Simulation summary

trigonal NaSr2C6S2 (P3m1) by a learned potential, harmonic, at constant volume, on a structure that the potential relaxed and DFT didn't → lattice specific heat Cv at 298 K (harmonic phonons, ML potential) 173 J/(mol K)
Hf2NbAu (P4/mmm) by r²SCAN → energy above the convex hull 58 meV/atom, cohesive energy per atom 5.93 eV/atom, density of states at the Fermi level 0.88 per eV per atom, Sommerfeld constant without mass enhancement 8.24 mJ/(mol K²), mass density 13.78 g/cm^3, formation energy per atom including spin-orbit coupling -0.307 eV/atom
orthorhombic HoPd2Ge (Pnma) by r²SCAN → energy above the convex hull 0.0 meV/atom, density of states at the Fermi level 0.30 per eV per atom, Sommerfeld constant without mass enhancement 2.88 mJ/(mol K²), mass density 10.41 g/cm^3
monoclinic Sr2CaTeO6 (P21/c) by r²SCAN → vibrational entropy at 50 K 16 J/(mol K), vibrational entropy at 100 K 59 J/(mol K), vibrational entropy at 200 K 147 J/(mol K), vibrational entropy at 298 K 219 J/(mol K), vibrational entropy at 600 K 371 J/(mol K), vibrational entropy at 1000 K 494 J/(mol K)
hexagonal MgAl2B6 (P6/mmm) by r²SCAN → energy above the convex hull 7 meV/atom, cohesive energy per atom 5.25 eV/atom, density of states at the Fermi level 0.09 per eV per atom, Sommerfeld constant without mass enhancement 1.89 mJ/(mol K²), mass density 3.04 g/cm^3
orthorhombic Ba3Pt4In4 (Immm) by r²SCAN → energy above the convex hull 0.0 meV/atom, cohesive energy per atom 4.33 eV/atom, density of states at the Fermi level 0.37 per eV per atom, Sommerfeld constant without mass enhancement 9.5 mJ/(mol K²), mass density 9.84 g/cm^3, formation energy per atom including spin-orbit coupling -0.796 eV/atom
Hf2MoCr3 (R-3m) by r²SCAN → energy above the convex hull 83 meV/atom, cohesive energy per atom 4.76 eV/atom, density of states at the Fermi level 0.56 per eV per atom, Sommerfeld constant without mass enhancement 7.98 mJ/(mol K²), mass density 10.6 g/cm^3, formation energy per atom including spin-orbit coupling 0.037 eV/atom
ZnAl2Te2Se2 (C2) by r2SCAN+rVV10 → vibrational entropy at 50 K 35.7 J/(mol K), vibrational entropy at 100 K 93.8 J/(mol K), vibrational entropy at 200 K 183.4 J/(mol K), vibrational entropy at 298 K 245.7 J/(mol K), vibrational entropy at 600 K 362.6 J/(mol K), vibrational entropy at 1000 K 450.8 J/(mol K)
rock salt scandium antimonide (ScSb) by r2SCAN, quasi-harmonic to first order, at constant pressure, with the electrons' part, if any → constant-pressure heat capacity Cp at 300 K computed with the r2SCAN functional 48.4 J/(mol K)
Heusler Co2FeGa by r²SCAN → isobaric heat capacity at 300 K 93.6 J/(mol K), specific heat capacity at 300 K 0.385 J g⁻¹ K⁻¹, electronic heat capacity 1.2 J/(mol K)
tetragonal RhPdZnAl (P4mm), (110)-oriented surface, 4.3 Å thick by PBEsol+DMFT → linear specific heat coefficient γ 3.008 mJ/(mol K²)
tetragonal Ag5Al4 (I4/mmm) by r²SCAN → energy above the convex hull 55 meV/atom, cohesive energy per atom 3.18 eV/atom, density of states at the Fermi level 0.33 per eV per atom, Sommerfeld constant without mass enhancement 6.93 mJ/(mol K²), mass density 7.28 g/cm^3